1. Sc3Fe4Si4 (Immm): r2SCAN meta-GGA principal EFG component V_zz at the Fe site -5.27 ×10²¹ V/m², Fe-site field-gradient asymmetry parameter 0.41
2. Na2PrHoS4 (P2/m, No. 10): r2SCAN meta-GGA conduction-band effective mass 0.58 m0